First-principles data

According to DFT-HSE06, MoCuO4-III (space group P-1) (remark: not the ground state) has a largest spin moment on one atom of 0.769 μB. At the r²SCAN0 level, FeBi2F8 (space group C2/m) (+1.5% biaxial strain in the (001) plane, other dimensions held) shows a largest spin moment on one atom of 3.635 μB. At the DFT (LDA) level, NiPdAg3 (space group P2/m) (at 8 GPa) (remark: doubtful) shows a largest spin moment on one atom of 0.000 μB. According to DFT-r2SCAN, HgMnI2 (space group C2/m) has a largest spin moment on one atom of 4.421 μB. At the revPBE0 level, LiGdS2 (space group R-3m) shows a largest spin moment on one atom of 6.857 μB. At the DFT (LDA) level, Rb2CuCrCl6 (space group P-3m1) (spins up-up-down) shows a largest spin moment on one atom of 2.535 μB and an energy relative to the parallel start of -2.762 meV per Cr atom. According to r²SCANh, GdSbO4 (space group P2/c) has a largest spin moment on one atom of 6.933 μB. At the DFT-PBEsol level, Al3MnNi2Y3 (space group P-62m) (parallel spins) shows a largest spin moment on one atom of 2.511 μB, a density of states within about 0.4 eV of the Fermi level of 0.799 states/eV per atom and a spin polarisation near the Fermi level of -4.24 %.